Simulation summary

orthorhombic calcium iridate (CaIrO3) (Cmcm)
functional: GGA-PBEsol
formation energy: -1.8 eV per atom

monoclinic ZnSc2F8 (C2/m)
functional: r²SCAN
formation energy: -3.8 eV per atom

tetragonal EuCu6P2 (P4/mmm)
functional: r²SCAN
formation energy: -0.4 eV per atom

Na6Si3OS8 (P21/c)
functional: HSEsol
formation energy: -1.3 eV per atom

cubic nickel monoaluminide (NiAl) (P2_13)
functional: r²SCAN
formation energy: -0.6 eV per atom
measured: NiAl (CsCl type, Pm-3m): formation enthalpy -28.3 kcal/mol (298 K)

rhombohedral Li2In3Bi3 (R3m)
functional: r²SCAN
formation energy: -0.2 eV per atom

monoclinic Pb3BiRu4O14 (C2)
functional: r²SCAN
formation energy: -1.2 eV per atom

tetragonal ordered Sr3In0.5Ga0.5 (I4/mmm)
functional: r²SCAN
formation energy: -0.2 eV per atom

rhombohedral CoRh3Bi4S4 (R3)
functional: WC
remark: doubtful: it includes the strain energy of another functional's geometry
formation energy: -0.4 eV per atom

trigonal AgAu2 (P-3m1)
functional: r²SCAN
formation energy: 0.0 eV per atom

orthorhombic ScHfCu10 (Pmmm)
functional: r²SCAN
formation energy: -0.1 eV per atom

orthorhombic Mo3Ni5 (Pmm2)
functional: PET-OMat-S (machine-learned potential)
formation energy: 0.0 eV per atom

ZnIn2SnP4 (I-42m)
functional: DFT-LDA
formation energy: -0.2 eV per atom

BaBi0.75Zr0.25O3 (Pm-3m), random solid solution
functional: r²SCAN
formation energy: -2.4 eV per atom

Mo2Se3Te (Cm)
functional: r2SCAN+D3(BJ)
formation energy: -0.5 eV per atom

trigonal Mn2Co (P-3m1)
functional: optPBE-vdW
remark: doubtful
formation energy: 0.0 eV per atom

monoclinic BiCdO2At (P2_1/m)
functional: r2SCAN+rVV10
formation energy: -1.1 eV per atom

tetragonal Ti2FeIr2CuIn2 (P-4m2)
functional: r²SCAN
formation energy: -0.4 eV per atom

tetragonal Sc2MgHf (P4/mmm)
functional: r²SCAN
formation energy: 0.0 eV per atom

tetragonal Ta5AgIn4 (P4/mmm)
functional: DFT-LDA
remark: doubtful: it includes the strain energy of another functional's geometry
formation energy: 0.2 eV per atom

tetragonal Ag4Sn (I4/m)
functional: GGA-PBEsol
formation energy: 0.0 eV per atom

tetragonal PaCl4F (I4/m)
functional: r2SCAN+rVV10
formation energy: -2.5 eV per atom

SrCu (R-3m)
functional: PBEsol+D3(BJ)
formation energy: 0.0 eV per atom

Ca2Au15Sn2 (R-3m)
functional: r²SCAN
formation energy: -0.3 eV per atom

trirutile-type Al2TeO6
functional: r²SCAN
formation energy: -2.4 eV per atom

rhombohedral NaDyS2 (R-3m)
functional: rev-vdW-DF2
formation energy: -1.9 eV per atom

trigonal ordered Rb0.5Li0.5AgTe (P-3m1)
functional: optB88-vdW
formation energy: -0.6 eV per atom

tetragonal ordered Hf0.5Zr1.5Pt (P4mm)
functional: MS-B86bl
formation energy: -0.8 eV per atom

monoclinic HfZr2Se4 (C2/m)
functional: r²SCAN
formation energy: -1.5 eV per atom

monoclinic ordered PbS0.625Se0.125Te0.25 (P2/m)
functional: GGA-PBEsol
formation energy: -0.5 eV per atom

orthorhombic VRhCoPt (Pmmm)
functional: MS-PBEl
remark: doubtful: it includes the strain energy of another functional's geometry
formation energy: -0.5 eV per atom

Cs3K2NaI6 (C2/m)
functional: r2SCAN+rVV10
formation energy: -1.7 eV per atom